Within revPBE+D3, Fe2P-type GePd2 is found to have a volume of the conventional unit cell (9 atoms) of 130.6 Å³ and a volume per atom of 14.51 Å³.
Within DFT-r2SCAN, Cs2YbBrCl3 (Immm) is found to have a volume of the conventional unit cell (14 atoms) of 514.6 Å³.